## calcium tantalum niobium nitride Ca3TaNb2N6 (C2/m)
r2SCAN meta-GGA results
volume per atom: 12.1 Å3/atom

## palladium niobium molybdenum nitride Pd2Nb5Mo2N6 (P3m1)
r2SCAN+rVV10 results
crystallographic density D_x: 9.09 g/cm^3
formation energy with respect to competing phases: 48 meV atom⁻¹
atomisation energy per atom: 6.57 eV/atom
density of states at the Fermi level: 0.31 per eV per atom

## Co-Pd compound Co3Pd2 (P-3m1)
PET-OMat-S (machine-learned potential) results
ΔE_f: 0.07 eV/atom

## Al2SSe2 (Imm2)
r2SCAN meta-GGA results
NLO coefficient d_powder: 7.92 pm/V
maximum SHG coefficient d for parallel pump and harmonic polarizations: 11.1 pm/V
Miller's ratio: 0.116 pm/V

## NbAuZn4 (P6/mmm)
r2SCAN meta-GGA results
electric field gradient (EFG) V_zz at niobium nuclei: -9.41 ×10²¹ V/m²
η of the EFG at Nb: 0.00
Nb NQCC (absolute value): 72.8 MHz
highest nuclear quadrupole resonance frequency of niobium: 12.1 MHz
electric field gradient (EFG) V_zz at zinc nuclei: 6.02 ×10²¹ V/m²
η of the EFG at Zn: 0.00

## Mg5S4Se (I4/mmm), substitutional Fe on the Mg site, Wyckoff site 2a, (x, y, z) = (0, 0, 0), atomic chemical potentials minimizing the defect formation energy
r2SCAN with HSE06 band edges results
E_form (E_F at midgap): 0.54 eV

## cesium barium mercury bromide Cs2BaHgBr6 (P21/c)
r2SCAN+rVV10 results
per-atom electron population of the occupied Br(4p) states: 5.7
occupied Br 4p band centre relative to the VBM: -0.96 eV

## rubidium platinum iodide Rb2PtI4 (I4/mmm)
r2SCAN+rVV10 results
I NQCC (absolute value): 966 MHz
highest nuclear quadrupole resonance frequency of iodine: 288 MHz